Simulation summary

At the r2SCAN+SOC level, a Pd dopant on an Ag site (PdAg) in Sc5Co2Ag (Fmmm) (on 1 of 4 sublattice sites) shows a N(E) within ~0.4 eV of E_F of 0.936 states/eV per atom.
At the DFT-r2SCAN level, a Mn dopant on a Co site (MnCo) in RuCo2CuAl4 (C2/m) (on 1 of 8 sublattice sites) shows a N(E) within ~0.4 eV of E_F of 0.399 states/eV per atom.
At the DFT-PBEsol level, ordered Ta0.75Nb0.25As0.5P0.5 (Cm) shows a N(E) within ~0.4 eV of E_F of 0.202 states/eV per atom and a Nb2AsP–Ta2AsP mixing energy (Cm endmembers as reference) of 0.332 meV/atom.
At the DFT (LDA) level, Fe3Ni3C2 (P321) (1/1 superlattice) shows a N(E) within ~0.4 eV of E_F of 1.081 states/eV per atom, a degree of spin polarisation around E_F of -24.70 % and a largest single-site spin moment (m_max) of 1.153 μ_B.
According to DFT-PBEsol, Hf4PbGeAs6 (I-42m) has a N(E) within ~0.4 eV of E_F of 0.391 states/eV per atom, a G_H of 47.95 GPa, an aggregate Young's modulus Y (VRH) of 126.3 GPa, a highest Γ-point phonon frequency of the simulation cell of 256.1 cm^-1, a Hf2GeAs3–Hf2PbAs3 mixing energy (P-4m2 endmembers as reference) of 21.51 meV/atom and a ν (Hill average) of 0.317.
At the WC level, Ti4LiCu (Cmmm) shows a N(E) within ~0.4 eV of E_F of 0.866 states/eV per atom.
At the DFT-HSE06 level, an Al dopant on a Pt site (AlPt) (next to 8 Cu and 4 Pt) in Pt5PdCu6 (P2/m) (on 1 of 10 sublattice sites) shows a N(E) within ~0.4 eV of E_F of 0.372 states/eV per atom.
According to BLYP, Ta2ZrC3 (P4/nmm) has a N(E) within ~0.4 eV of E_F of 0.304 states/eV per atom.
At the DFT (LDA) level, SrAuZnSi2 (I-4m2) shows a N(E) within ~0.4 eV of E_F of 0.236 states/eV per atom.
At the DFT-PBEsol level, a Pt dopant on a Rh site (PtRh) in U2Rh2In (P4/mbm) (8.33% Pt substitution) shows a N(E) within ~0.4 eV of E_F of 2.258 states/eV per atom, a degree of spin polarisation around E_F of 50.15 %, a M_tot per cell of 16.21 μ_B and a largest single-site spin moment (m_max) of 1.286 μ_B.
At the DFT-PBEsol level, ScRuPtSn (I-4m2) shows a N(E) within ~0.4 eV of E_F of 0.295 states/eV per atom.
According to DFT-r2SCAN, a neutral Ni vacancy in NiHg4 (Im-3m) (25-atom cell) has a N(E) within ~0.4 eV of E_F of 0.365 states/eV per atom.
At the r2SCAN+SOC level, a neutral C vacancy defect (VC) (site 3 of 3) in Ti2Hf3C3N2 (R3m) (40-site supercell) shows a N(E) within ~0.4 eV of E_F of 0.271 states/eV per atom.
According to r2SCAN+D3(BJ), CuO (P42/mmc) (remark: doubtful: a missing or small moment may come from starting with too little spin, or none) has a N(E) within ~0.4 eV of E_F of 0.566 states/eV per atom.
According to DFT-r2SCAN, Y2SbTe (R-3m) has a N(E) within ~0.4 eV of E_F of 0.392 states/eV per atom.
According to DFT (LDA), CrCuSe4 (P2/m) (fixed CrAuSe4 cell) has a N(E) within ~0.4 eV of E_F of 0.415 states/eV per atom and a largest single-site spin moment (m_max) of 2.721 μ_B.
At the optB88-vdW level, Zr5Ge3N (P63/mcm) shows a N(E) within ~0.4 eV of E_F of 0.466 states/eV per atom.
According to DFT-PBEsol, a neutral Pd vacancy defect (VPd) (6-fold site) in Ca3Pd7Ag2 (C2/m) (36-site supercell) (remark: doubtful: it relaxed to a cell whose proportions differ from the given one's by over 8%) has a N(E) within ~0.4 eV of E_F of 0.436 states/eV per atom.
At the r2SCAN+rVV10 level, Hf8Co4Sn3Sb (Cm) shows a N(E) within ~0.4 eV of E_F of 0.672 states/eV per atom and a Hf2CoSn–Hf2CoSb mixing energy (P21/m endmembers as reference) of 0.666 meV/atom.
According to DFT (LDA), Ag3Rh3Ir6Al4 (Cm) has a N(E) within ~0.4 eV of E_F of 0.859 states/eV per atom.
According to DFT-PBEsol, a W dopant on an Au site (WAu) in δ-AuSn (P63/mmc) (on 1 of 16 sublattice sites) has a N(E) within ~0.4 eV of E_F of 0.440 states/eV per atom.
At the HSE12s level, Ta2TiMo9 (Immm) shows a N(E) within ~0.4 eV of E_F of 0.494 states/eV per atom and a TaMo3–TiMo3 mixing energy (Fm-3m endmembers as reference) of -4.396 meV/atom.
At the DFT-PBEsol level, FeNiPt (Cmcm) shows a N(E) within ~0.4 eV of E_F of 0.846 states/eV per atom, a degree of spin polarisation around E_F of -59.89 % and a largest single-site spin moment (m_max) of 2.958 μ_B.
According to rSCAN, In3GaAs4 (Pm-3m) has a N(E) within ~0.4 eV of E_F of 0.474 states/eV per atom.